monoclinic ordered Si$_{0.5}$Ge$_{0.3}$Sn$_{0.2}$ in #8, ε_[001] = +0.75%, uniaxial
functional: GFN1-xTB (tight binding)
strain energy: 0.487 meV atom⁻¹
uniaxial stress (tension positive): 0.849 GPa

rhombohedral BAl$_3$Sb$_4$ in #160
functional: r2SCAN+D4
theoretical band-gap energy: 0.00 eV

CeCu2Sn2 in No. 139
functional: PET-OMat-S (machine-learned potential)
mean atomic volume: 21.6 Å3/atom

Mg3CdO4 in Cmmm, at 15 GPa
functional: PBEsol
lowest optical-branch frequency at the BZ center (negative for an imaginary mode): 163.9 cm^-1
Tr(κ$_L$)/3 at 300 K: 17.00 W/m-K
direction-averaged lattice contribution to the thermal conductivity at 300 K with every element isotopically pure: 17.85 W/m-K

Co4PtNi in P6/mmm, at 12 GPa
functional: r2SCAN+SOC
net magnetization: 1.47 μ_B/atom

monoclinic C$_5$H$_5$AgO$_4$ in #15
functional: r2SCAN+rVV10
hull distance: 204 meV atom⁻¹
atomization energy per atom: 4.86 eV/atom
calculated density: 2.64 g/cm^3

tetragonal KCdSb in #129
functional: r2SCAN+rVV10
mean atomic volume: 31.4 Å3/atom

orthorhombic Y$_3$Ni$_2$Al$_9$ in #71, (100) face, NM calculation
functional: r2SCAN
remark: perhaps lowered by a distortion
surface energy σ: 1.39 J/m²